First-principles data

When MnRh3 [Pm-3m] is calculated with DFT-PBEsol, the largest spin polarisation along any direction of a current that phonons alone scatter is 0.00 %, the size of the mean spin polarisation of a current that phonons alone scatter is 0.00 % and the phonon-limited resistivity at 300 K along the best direction is 16.72 μΩ cm.